Calculated properties

CePt3Be2 (space group #191) | r²SCAN | E above hull: 0.0 meV atom⁻¹ | cohesive energy of the solid: 5.77 eV per atom | electronic DOS g(EF): 0.41 per eV per atom | bare Sommerfeld coefficient: 5.82 mJ/(mol K²) | theoretical density: 13.36 g/cm^3 | ΔHf (incl. SOC): -0.989 eV per atom
Ag3ZnAl2 (space group #59) | r²SCAN | E above hull: 10 meV atom⁻¹ | cohesive energy of the solid: 2.91 eV per atom | electronic DOS g(EF): 0.25 per eV per atom | bare Sommerfeld coefficient: 3.60 mJ/(mol K²) | theoretical density: 7.62 g/cm^3